Calculated properties

Compound  Space group  Functional  Cell volume V [Å³]  Number of formula units Z
Ca3BN4  Pmmm  DFT (PBEsol)  114.7  1